DFT results

r2SCAN+rVV10 run on C2/m CuAl(001) on P4/nmm SnO(001) finished: minimum interfacial distance = 2.49 Å, interface dipole potential step ΔV = 0.61 eV
r2SCAN+rVV10 run on monoclinic NbOBr2 (C2) finished: Pugh's ductility index (B/G) = 1.42, longitudinal sound velocity = 3.61 km/s, vt = 2.18 km/s, mean sound speed = 2.41 km/s, ΘD = 253 K, glass limit of κ_lat = 0.55 W/(m K)
r²SCAN run on tetragonal ordered LaNi2Ge1.5Si0.5 (P-4m2) finished: La 5d electron count per atom (filled states) = 2.3, normalized first moment of the occupied La 5d projected density of states about EF = -2.83 eV, La 4f electron count per atom (filled states) = 0.2, normalized first moment of the occupied La 4f projected density of states about EF = -1.90 eV, Ni 3d electron count per atom (filled states) = 8.9, normalized first moment of the occupied Ni 3d projected density of states about EF = -2.02 eV
r²SCAN run on tetragonal SnZnP2 (P-4m2) finished: mean on-site interatomic force constant (IFC) for Zn = 110 N/m, mean on-site interatomic force constant (IFC) for Sn = 187 N/m, mean on-site interatomic force constant (IFC) for P = 173 N/m
r²SCAN run on monoclinic Zr2Te3SeCl4 (Cm) (remark: doubtful: it includes the strain energy of another functional's geometry) finished: E_form = -1.39 eV per atom
r2SCAN+rVV10 run on orthorhombic CrSbSe3 (Pnma), temperature: 300 K finished: lattice thermal conductivity (κl) along [100] = 1.4 W/(m K), b-axis lattice thermal conductivity = 4.6 W/(m K), lattice part of the thermal conductivity along c = 0.96 W/(m K)
r2SCAN and r2SCAN+rVV10 run on monoclinic AlGa2Te3 (C2/m) finished: maximum polar-mode LO frequency ωLO = 302 1/cm
r²SCAN run on orthorhombic AlFeCrB2 (Amm2) finished: G = 163 GPa, elastic modulus (E) = 392 GPa, Poisson ratio = 0.20, density ρ = 5.64 g cm⁻³, bulk modulus under hydrostatic loading = 218 GPa, universal anisotropy index (5G_V/GR + KV/KR − 6) = 0.14
HSE06 run on monoclinic ZrO2 (P21/c), C on O's site next to Mg on Zr's site (remark: the host may rearrange around C_O–Mg_Zr(+6); C_O–Mg_Zr(+6) may not be converged; C_O(+6) may not be converged; the host may rearrange around Mg_Zr(+2)) finished: binding energy Eb (energy released on pairing) for Fermi level at the host's own trapped hole's level = 1.10 eV
HSE06 run on cubic VNbF6 (Fm-3m), zirconium atom occupying a niobium lattice site, substitution level 1/4 (remark: not the ground state) finished: total spin magnetic moment of the cell = 9 μB, maximum local spin moment = 2.685 μB
r²SCAN run on orthorhombic AlZnCu2 (Pmm2) finished: bulk elastic modulus = 134 GPa
r²SCAN run on orthorhombic FeCeH5 (Immm) finished: density of states at the Fermi level = 0.42 per eV per atom